Computed values

Neptunium-237 Mössbauer spectra of Np1 S6 Sr2 Zr1 [P2_1/c, monoclinic] was studied in r2SCAN+rVV10, where its Np Mössbauer isomer shift with respect to NpAl2 equals -5 mm/s.
ScNi5 [P6/mmm] was studied in r²SCAN, where its rms displacement of Sc along c at 298 K equals 0.124 Å, its rms thermal displacement of Sc atoms normal to the c axis at 298 K equals 0.081 Å, its rms displacement of Ni along c at 298 K equals 0.065 Å and its rms thermal displacement of Ni atoms normal to the c axis at 298 K equals 0.080 Å.
Electrons in the conduction band of Bi7 F11 O5 [C2, monoclinic] was studied in r2SCAN+SOC, where its thermoelectric power at room temperature and a carrier density of 1e+18 cm⁻³ equals -613 uV/K, its thermoelectric power at room temperature and a carrier density of 1e+19 cm⁻³ equals -415 uV/K, its thermoelectric power at room temperature and a carrier density of 1e+20 cm⁻³ equals -223 uV/K and its thermoelectric power at room temperature and a carrier density of 1e+21 cm⁻³ equals -71 uV/K.
Electrons in Ag2Al2TeS3 [C2] was studied in HSE06+SOC, where its thermoelectric power at 600 K and a carrier density of 1e+18 cm⁻³ equals -395 uV/K, its thermoelectric power at 600 K and a carrier density of 1e+19 cm⁻³ equals -206 uV/K and its thermoelectric power at 600 K and a carrier density of 1e+20 cm⁻³ equals -68 uV/K.
Cr1 Ga1 Ge1 O6 [P4_2nm, tetragonal] was studied in r2SCAN+U, where its net magnetic moment μ equals 0.11 Bohr magnetons per atom.
the WSTe/PdS2 vdW heterojunction was studied in r2SCAN+rVV10 with HSE06 band edges (remark: this method failed a lab check: barrier for holes), where its valence band offset of PdS2 with respect to WSTe equals -1.535 eV.
an a-Pr0.6Zr0.4O1.03N0.44/4H-SiC stack was studied in r2SCAN with hybrid band edges (remark: a learned potential made the glass; this method failed a lab check: barrier for electrons; 4f levels left out), where its conduction-band offset ΔE_c (Pr0.6Zr0.4O1.03N0.44 relative to 4H-SiC) equals -0.152 eV.
tungsten trioxide (WO3) [Pnma, orthorhombic] (temperature: 300) was studied in Boltzmann equation in r2SCAN+rVV10, where its isotropically averaged lattice contribution to the thermal conductivity at room temperature (vdW-corrected r2SCAN) equals 11.0 W/mK, its lowest directional κ_L at room temperature (r2SCAN, phonon BTE) equals 2.50 W/mK, its lattice thermal conductivity anisotropy ratio κ_max/κ_min at room temperature (BTE, r2SCAN) equals 6.52, its mean relative phonon linewidth at room temperature (BTE, r2SCAN) equals 2.03 % and its off-diagonal fraction κ_OD/κ_L at room temperature (BTE, r2SCAN) equals 3.21 %.
Within r2SCAN+rVV10, a stack of two FeBr2 monolayers is found to have a work of adhesion (W_ad) of 0.215 J/m^2, a shear stiffness per unit area of 10.3 GPa/nm and an interlayer gap d_gap (nucleus to nucleus) of 3.260 Å.
Within r²SCAN, La4 Ni1 O8 [Cmmm, orthorhombic] is found to have a formation energy from the elements of -3.04 eV/atom.
Within r2SCAN+rVV10, C3H11NO7P2Zn [P-1] is found to have an electric field gradient V_zz at N of -3.37 ×10²¹ V/m², an asymmetry parameter of the electric field gradient at N of 0.31, a magnitude of C_Q(N) of 1.67 MHz, a maximum nitrogen nuclear quadrupole resonance (NQR) frequency of 1.38 MHz, an electric field gradient V_zz at Zn of -2.90 ×10²¹ V/m² and an asymmetry parameter of the electric field gradient at Zn of 0.97.
Within r2SCAN+U, Cr1 Li1 Mo2 O8 [P-1, triclinic] (at 300 K) is found to have a lattice thermal conductivity along the a axis of 1.9 W/mK, a lattice thermal conductivity along [010] of 1.9 W/mK and a c-axis phonon thermal conductivity k_ph of 1.7 W/mK.
Within r2SCAN+rVV10, the (110) facet of ordered Ga0.25Al0.75Sb [P-43m, cubic] (terminated by GaAlSb2 over Al2Sb2, from the bulk band edges) is found to have a surface ionization potential (IP) of 5.00 eV.
Within PET-MAD, the (001) facet of Au1 Ti1 W2 [P4/nmm, tetragonal] is found to have a MLIP molecular adsorption energy of H2 (MLIP-relaxed structures) of -0.06 eV.
Within r²SCAN, ScPtGa5 [P4/mmm] is found to have a K_0 of 100 GPa.
Within r²SCAN, Al5 As5 Ga1 P1 [P3m1, trigonal] (+1.2% biaxial strain in the (0001) plane) (remark: without LO-TO splitting) is found to have a highest optical phonon frequency at Γ of 438 1/cm.
Within r2SCAN+rVV10, S2 Sr3 Te1 [P-3m1, trigonal] (at 300 K) is found to have a lattice thermal conductivity along the a axis of 4.6 W/mK, a lattice thermal conductivity along [010] of 4.6 W/mK and a c-axis phonon thermal conductivity k_ph of 4.9 W/mK.
C29H35NO6 [P1, triclinic] was studied in HSE, where its calculated smallest direct gap equals 4.16 eV and its calculated E_gap with SO coupling equals 4.14 eV.
Within r2SCAN+rVV10, La2SiO5(010) [P2_1/c] covered by RbDyS2(10-14) [R-3m] is found to have an ideal work of separation (W_sep) of 0.759 J/m^2, a shortest film–substrate distance of 2.17 Å and an interface dipole barrier of 0.213 eV.
Within r2SCAN with HSE06 band edges, a S_F center in lithium hexafluoroarsenate (LiAsF6) [R-3, rhombohedral] (remark: further charges may be stable) is found to have a triple donor level (3+/2+) above E_v of 2.51 eV, a triple donor level (3+/2+) below E_c of 5.87 eV, a double donor level (2+/+) above E_v of 2.86 eV, a double donor level (2+/+) below E_c of 5.51 eV, a donor level (+/0) above E_v of 3.69 eV and a donor level (+/0) below E_c of 4.69 eV.
Hf2TiNi2Pd2As4 [Pm] was studied in r²SCAN, where its root-mean-square displacement of hafnium atoms along a at 298 K equals 0.068 Å, its r.m.s. amplitude of vibration of hafnium parallel to the b axis at 298 K equals 0.068 Å, its rms displacement of Hf along c at 298 K equals 0.066 Å, its root-mean-square displacement of titanium atoms along a at 298 K equals 0.070 Å, its r.m.s. amplitude of vibration of titanium parallel to the b axis at 298 K equals 0.077 Å and its rms displacement of Ti along c at 298 K equals 0.071 Å.
The (111) facet of Ag8 Ca19 N7 [Fm-3m, cubic] (terminated by N over Ca6Ag3) was studied in r²SCAN, where its work function Φ equals 3.26 eV.
Ba2Mg4AlGe3 [P-4m2] was studied in r²SCAN, where its worst-axis ρ_0λ equals 196 ×10⁻¹⁶ Ω m².
Within r²SCAN, Ge1 Pd5 Sc6 [Immm, orthorhombic] is found to have a CIE 1976 lightness of 68, a CIE a* of 11, a color parameter b* of 16 and a CIELAB chroma of 19.
Within r²SCAN, DyAuPb [F-43m] is found to have an elastic shear modulus of 39.8 GPa, an elastic modulus of 103 GPa, a Poisson's coefficient ν of 0.29, a calculated density of 12.1 g/cm^3, a bulk modulus of 82.3 GPa and an A^U of 0.10.
Cd2 Mg2 Se3 Te1 [C2, monoclinic] was studied in HSE, where its calculated widest DOS gap near the Fermi level E_F equals 2.358 eV and its calculated HOMO-LUMO energy gap ΔE_HL equals 2.358 eV.
The (01-12) facet of manganese phosphorus triselenide (MnPSe3) [R-3, rhombohedral] (terminated by P over 2 Se, from the bulk band edges) was studied in r2SCAN+rVV10, where its surface ionization potential (IP) equals 5.78 eV.
SnGe5N8 [F-43m] was studied in BEEF-vdW (remark: without LO-TO splitting), where its highest optical phonon frequency at Γ equals 845 1/cm.
Bi1 Hg1 N1 [C2/m, monoclinic] was studied in r2SCAN+rVV10 (remark: may be too low, without LO-TO splitting), where its upper limit of the phonon spectrum equals 2356 1/cm.
C1 Nb1 P1 Ti1 [P-6m2, hexagonal] was studied in r²SCAN, where its optical reflectivity R at 450 nm equals 48 %, its optical reflectivity R at 550 nm equals 52 %, its optical reflectivity R at 633 nm equals 53 % and its optical reflectivity R at 650 nm equals 54 %.
Ni(NO3)2·2H2O [P21/c] was studied in r2SCAN+U+rVV10, where its vibrational free energy F_vib at T = 50 K equals 158 meV/atom, its vibrational free energy F_vib at T = 100 K equals 157 meV/atom, its vibrational free energy F_vib at T = 200 K equals 149 meV/atom, its vibrational free energy F_vib at T = 298 K equals 137 meV/atom, its vibrational free energy F_vib at T = 600 K equals 72 meV/atom and its vibrational free energy F_vib at T = 1000 K equals -59 meV/atom.
Within HSE, F8 Fe2 Pb1 [I-42m, tetragonal] is found to have a maximum magnitude of the atomic-sphere moment μ(Fe) of 4.06 Bohr magnetons and a maximum magnitude of the atomic-sphere moment μ(F) of 0.12 Bohr magnetons.